First-principles data

## cubic V<sub>3</sub>In [Pm-3n, #223]
vdW-DF-C09 results
formation enthalpy: 0.17 eV per atom